Simulation summary

Task: estimate the r²SCAN with HSE06 band edges result for Ce on Sn's site in rutile SnO2 (P42/mnm) (in the growth that favours it most).
Answer: formation energy for EF in the middle of the band gap 1.42 eV